First-principles data

compound & space group & case & functional & remark & result & observed \\
\hline
Cu$_{3}$GeSe$_{2}$S$_{2}$ & Fmm2 & - & r2SCAN meta-GGA & metallic, and in good metals electrons carry most of the heat & bulk over shear modulus 2.65; longitudinal sound speed 4.78 km/s; transverse sound speed 2.40 km/s; mean sound speed 2.69 km/s; Debye temperature 298 K; minimum lattice thermal conductivity 0.74 W/(m K) & - \\
Na$_{2}$Cu$_{4}$S$_{3}$ & C2/m & - & r2SCAN meta-GGA & - & mean electron mass 0.46 m_e & - \\
Cd$_{2}$ClF$_{3}$ & Cmcm & - & r2SCAN meta-GGA & - & electron mass (along b) 0.36 m_e; electron mass (along c) 0.38 m_e; electron mass (along a) 0.47 m_e & - \\
ZnP$_{2}$S$_{6}$ & C2/c & As$_{\mathrm{S}}$ center, at (0.15, 0.44, 0.58), Wyckoff 8f & HSE06 hybrid DFT & - & transition level above valence band (+1/0) 0.67 eV; transition level below conduction band (+1/0) 2.37 eV; transition level above valence band (0/-1) 1.48 eV; transition level below conduction band (0/-1) 1.57 eV & - \\
TaMoMn$_{4}$ & F$\bar{4}$3m & - & r2SCAN meta-GGA & - & mean Bader basin volume (Ta) 16.1 Å³; mean Bader basin volume (Mo) 17.6 Å³; mean Bader basin volume (Mn) 12.7 Å³ & - \\
Mo$_{3}$Al$_{8}$ & C2/m & - & r²SCAN + spin-orbit coupling & The undoped crystal's own electrons and holes change the coefficient by 10 μV/K or more up to 10²⁰ per cm³ at 300 K, up to 10²¹ at 600 K and up to 10²¹ at 900 K, and the second set's often at heavier doping and lower temperature too. Those values, of which some even have their sign reversed, hang on the overlap, and on giving electrons and holes the same relaxation time. HSE06 gives these bands a gap of 0.18 eV & undoped conductivity over relaxation time (best conducting, 300 K) 7.5 ×10¹⁸ per Ω m s; undoped conductivity over relaxation time (best conducting, 600 K) 13 ×10¹⁸ per Ω m s; undoped conductivity over relaxation time (best conducting, 900 K) 19 ×10¹⁸ per Ω m s; undoped conductivity over relaxation time (second, 300 K) 5.4 ×10¹⁸ per Ω m s; undoped conductivity over relaxation time (second, 600 K) 9.0 ×10¹⁸ per Ω m s; undoped conductivity over relaxation time (second, 900 K) 13 ×10¹⁸ per Ω m s & - \\
Dion–Jacobson CsNdTa$_{2}$O$_{7}$ & P4/mmm & - & r2SCAN meta-GGA & - & field gradient Vzz (Cs) 2.05 ×10²¹ V/m²; field gradient's asymmetry (Cs) 0.00; quadrupole coupling size (Cs) 0.170 MHz; highest NQR line (Cs) 0.036 MHz; field gradient Vzz (Ta) -17.0 ×10²¹ V/m²; field gradient's asymmetry (Ta) 0.00 & - \\
Ba$_{2}$CuAl$_{2}$ & R$\bar{3}$m & - & HSE06 hybrid DFT & - & calculated band gap 0.00 eV & - \\
ScO$_{2}$ & C2/m & - & r2SCAN meta-GGA & - & energy of formation -3.14 eV/atom & - \\
BaMnNiP2 & I-4m2 & - & r2SCAN meta-GGA & - & shear modulus 39.4 GPa; Young's modulus 99.1 GPa; Poisson ratio 0.26; density 5.35 g/cm³; hydrostatic bulk modulus 68.0 GPa; universal anisotropy index 0.29 & - \\
LiNi$_{4}$O$_{8}$ & C2/m & - & r²SCAN+U & - & net moment 0.08 μB/atom & - \\
ScPd$_{2}$Sb & Pmmn & - & r2SCAN meta-GGA & - & mean Bader charge (Sc) 1.61 e; mean Bader charge (Pd) -0.68 e; mean Bader charge (Sb) -0.24 e & - \\
wurtzite ZnTe & P63mc & Cu on Zn's site & r²SCAN+rVV10 with HSE06 band edges & - & unpaired electrons (charge 0) 1; unpaired electrons (charge -1) 0.00 & - \\
Sr$_{5}$Ga$_{4}$ & C2/m & - & r2SCAN meta-GGA & - & shear modulus 14.9 GPa; Young's modulus 37.5 GPa; Poisson ratio 0.26; density 4.05 g/cm³; hydrostatic bulk modulus 23.0 GPa; universal anisotropy index 2.8 & - \\
Co2FeAl & P4/mmm & - & r2SCAN meta-GGA & - & percent change of axes for 1 percent of volume (a) 0.33; percent change of axes for 1 percent of volume (c) 0.35 & - \\
Fd$\bar{3}$m Si (100)/F$\bar{4}$3m CdSe (100) & - & - & r²SCAN+rVV10 with HSE06 band edges & - & valence offset (film less substrate) 0.73 eV; conduction offset (film less substrate) 0.45 eV & the interface of Si with CdSe: valence band offset = 1.2 eV (Si's edge is the higher, amorphous Si on cleaved CdSe, photoemission), conduction band offset = 0.57 eV (in size, amorphous Si on cleaved CdSe, staggered gaps, photoemission) \\
Ca2Ir4AlGe3 & P-4m2 & - & r2SCAN meta-GGA & - & mean Bader charge (Ca) 1.44 e; mean Bader charge (Ir) -1.44 e; mean Bader charge (Al) 1.99 e; mean Bader charge (Ge) 0.30 e & - \\
Au$_{3}$Ni$_{5}$ & I$\bar{4}$m2 & - & HSE12s & doubtful: the cell isn't fully relaxed & calculated band gap 0.00 eV & - \\
AgIn$_{2}$AsS$_{2}$ & I$\bar{4}$m2 & (0 0 1)-oriented surface & r²SCAN+rVV10 & - & surface ionization energy 5.52 eV & - \\
La4Al3O10 & I4/mmm & - & r2SCAN meta-GGA & metallic, and in good metals electrons carry most of the heat & bulk over shear modulus 1.72; longitudinal sound speed 7.20 km/s; transverse sound speed 4.12 km/s; mean sound speed 4.57 km/s; Debye temperature 601 K; minimum lattice thermal conductivity 1.7 W/(m K) & - \\
CaY$_{2}$HfO$_{6}$ & R3 & - & r2SCAN meta-GGA & - & mean Bader basin volume (Ca) 11.8 Å³; mean Bader basin volume (Y) 12.9 Å³; mean Bader basin volume (Hf) 10.3 Å³; mean Bader basin volume (O) 15.3 Å³ & - \\
BaCaC2O6 & P21/m & (010) surface, 7.8 Å film & r2SCAN meta-GGA & - & surface electron affinity 1.18 eV & - \\
La2NbO5 & P4mm & - & r2SCAN meta-GGA & - & calculated band gap 0.00 eV & - \\
monoclinic SrBiO$_{3}$ & - & - & r2SCAN meta-GGA & - & field gradient Vzz (Sr) -5.56 ×10²¹ V/m²; field gradient's asymmetry (Sr) 0.32; quadrupole coupling size (Sr) 41.0 MHz; highest NQR line (Sr) 6.78 MHz & - \\
Zr$_{4}$O & R$\bar{3}$ & - & r2SCAN meta-GGA & - & elastic constant (C11) 201 GPa; elastic constant (C12) 100 GPa; elastic constant (C13) 80.5 GPa; elastic constant (C33) 223 GPa; elastic constant (C44) 67.5 GPa; elastic constant (C14) 5.7 GPa & - \\
GdY3O6 & C2 & - & r2SCAN meta-GGA & - & isochoric specific heat at 298 K 0.390 J/(g K) & - \\
C$_{13}$H$_{17}$ClN$_{4}$O & P$\bar{1}$ & - & r²SCAN+rVV10 & - & mean Bader basin volume (C) 9.3 Å³; mean Bader basin volume (H) 6.1 Å³; mean Bader basin volume (O) 17.5 Å³; mean Bader basin volume (N) 14.1 Å³; mean Bader basin volume (Cl) 36.7 Å³ & - \\
ZrCr$_{2}$ & Cmcm & - & r2SCAN meta-GGA & - & nearest neighbours (Cr–Cr) 2.50 Å; nearest neighbours (Zr–Cr) 2.90 Å & - \\
Ca$_{3}$(BO$_{3}$)As & P6$_{3}$/mmc & p-type conduction & r²SCAN + spin-orbit coupling & - & Seebeck coefficient at 600 K (doping 1e+18 per cm³) 800 μV/K; Seebeck coefficient at 600 K (doping 1e+19 per cm³) 602 μV/K; Seebeck coefficient at 600 K (doping 1e+20 per cm³) 406 μV/K; Seebeck coefficient at 600 K (doping 1e+21 per cm³) 219 μV/K & - \\
LiAu$_{2}$Ga$_{2}$ & Pmmn & - & r²SCAN+rVV10 & - & bulk modulus 88 GPa & - \\
NaScBr$_{3}$ & P$\bar{1}$ & - & r²SCAN+rVV10 & - & energy above hull 52 meV/atom; cohesive energy 3.70 eV/atom; density 3.83 g/cm³ & - \\
RbNaPaS3 & P21/m & - & r²SCAN+rVV10 & - & nearest neighbours (Pa–S) 2.60 Å; nearest neighbours (Na–S) 2.80 Å; nearest neighbours (Rb–S) 3.18 Å & - \\